First-principles data

r2SCAN meta-GGA predicts that the (010) face of monoclinic Ti₃Ta₂C₄ (C2/m) has a γ_surf of 2.0 J/m2.

r2SCAN meta-GGA gives tetragonal ScRh₂PtB (P4/mmm) a Sc 3d PDOS at EF (states/eV/Sc atom) of 0.003, a Rh 4d PDOS at EF (states/eV/Rh atom) of 0.073, a Pt 5d PDOS at EF (states/eV/Pt atom) of 0.020 and a B 2p PDOS at EF (states/eV/B atom) of 0.012.

r2SCAN meta-GGA predicts that rhombohedral GaAlO₃ (R32) has an average linear thermal expansion coefficient at 300 K of 6.3 ppm/°C, a mean CLTE, 300 K to 1000 K of 8.2 ppm/°C, a mean linear CTE at 300 K (full QHA) of 6.5 ppm/°C, an average Gruneisen parameter at 300 K of 1.44, a thermal pressure coefficient at 300 K of 4.5 MPa/K and a ZPE-induced relative change in equilibrium volume of 0.86 % of volume.

r2SCAN meta-GGA gives orthorhombic ordered Ge₀.₅Si₀.₅O₂ (Cmmm) a density of 5.35 g/cm³, a formation energy ΔEcp relative to the most competing phases of 95 meV atom⁻¹ and a cohesive energy of 5.64 eV atom⁻¹.

r2SCAN meta-GGA predicts that triclinic gadolinium bromotungstate (P-1) has a volume of 18 Å³/atom.

r2SCAN meta-GGA predicts that tetragonal Sc₃Ru₂Cd (P4/mmm) has an imaginary part of the dielectric constant due to interband transitions at 3 eV of 11 and an imaginary part of the dielectric constant due to interband transitions at 5 eV of 10.

DFT (PBEsol) predicts that orthorhombic MgY₂Rh₂ (Immm) has a softest optical mode frequency at q = 0 (negative if unstable) of 105.7 cm-1.

r2SCAN meta-GGA predicts that the (10-11) face of rhombohedral Mn₃Pd (R-3m) has a WF of 4.1 eV.

r2SCAN meta-GGA predicts that tetragonal Sr₂Au₇Ge (P-4m2) has an average interband dielectric loss factor ε″ over the 800–2500 nm band of 41.

r2SCAN+U gives triclinic Y₄NiCr₃O₁₂ (P-1) a closest Cr–O contact distance of 1.89 angstrom, a closest Ni–O contact distance of 2.00 angstrom and a closest Y–O contact distance of 2.21 angstrom.

BLYP+U gives tetragonal K₂CaGeO₄ (I-4) (remark: doubtful: it relaxed to a cell whose proportions differ from the given one's by over 8%) a CBM effective mass of 0.46 m0.

r2SCAN meta-GGA gives tetragonal SrRh₂P₄ (I4/mmm) an average partial charge on strontium by Bader partitioning of 1.48 e, an average partial charge on rhodium by Bader partitioning of -0.30 e and an average partial charge on phosphorus by Bader partitioning of -0.22 e.

r2SCAN+rVV10 predicts that Na2HfTe3 (C2/m) has an n-type DOS effective mass of 1.5 m0, a CB effective density of states at 300 K of 4.4e+19 per cm³, an energy separation to the next conduction band of 0.08 eV, a hole mass of 0.47 m0, a density-of-states mass md* for holes of 0.68 m0 and a hole effective density of states (Nv) at 300 K of 1.4e+19 per cm³.

r2SCAN meta-GGA gives the 193Ir Mössbauer spectrum of orthorhombic La₂RuIrIn₄ (Amm2) a δ(Ir) relative to metallic Ir of 0.40 mm/s.

r2SCAN meta-GGA predicts that tetragonal ordered Ba₀.₂₅Ca₀.₇₅Mg (P4/mmm) has a (ρλ)_max (worst transport axis) of 18.0 ×10⁻¹⁶ Ω m².

r2SCAN+rVV10 gives the (100) face of triclinic C₁₁H₁₀Cl₂CuIN₂S₂ (P-1) (outermost layer Cl, subsurface H) a directionally averaged tensile surface stress of -0.1 N/m.

HSE06 hybrid DFT gives triclinic Cs₃SnPSe₇ (P-1) a theoretical band-gap energy of 2.4 eV. When it is measured, the band gap is 2.09 eV (triclinic).

r2SCAN+rVV10 predicts that monoclinic NaBiZnTe₃ (P2₁/m) has a 6s-projected electron count per Bi site in the occupied bands of 2.0, a VBM-referenced center of mass of the occupied Bi 6s partial DOS of -10.40 eV, a 6p-projected electron count per Bi site in the occupied bands of 2.5, a 3d-projected electron count per Zn site in the occupied bands of 10, a VBM-referenced center of mass of the occupied Zn 3d partial DOS of -6.82 eV and a 5s-projected electron count per Te site in the occupied bands of 1.9.

HSE06 hybrid DFT gives the (100) face of tetragonal WCo₂Ni (I-4m2) (3.5 Å thick film) (remark: doubtful: it includes the strain energy of another functional's geometry) a γ_surf of 2.3 J/m2.

r2SCAN with HSE06 band edges gives a La antisite on the Ta site (LaTa) in monoclinic lanthanum tantalate (growth conditions giving the lowest defect formation energy) (remark: further charges may be stable) a defect formation energy at the valence band maximum (q = 0) of 3.82 eV, a defect formation energy at the valence band maximum (q = -1) of 5.08 eV and a defect formation energy at the valence band maximum (q = -2) of 6.47 eV.

HSE06 hybrid DFT gives trigonal GdPtCrO₆ (P-31c) a theoretical minimum direct band gap of 0.97 eV.

r2SCAN+rVV10 shifted to the HSE06 gap gives monoclinic C₇H₈KNO₃ (P2₁/c) a photon energy hν at the 1 per micron onset of direct absorption of 4.23 eV, a theoretical absorption onset relative to the band gap of 0.04 eV, a photon energy hν at the 10 per micron onset of direct absorption of 4.25 eV, an α_dir(589 nm) of 0.00 per μm and an ideal PCE at 0.5 μm absorber thickness (direct transitions only) of 0.0 %.

r2SCAN meta-GGA predicts that the (10-10) surface of Zr6CoAl2 (P-62m) (ending in Zr over Al) has a γ_surf of 1.8 J/m2.

SevenNet-0 (machine-learned potential) gives monoclinic Ba₂AlSnP (P2₁/m) (remark: without LO-TO splitting) a maximum zone-center phonon frequency (no LO-TO splitting) of 438 cm-1.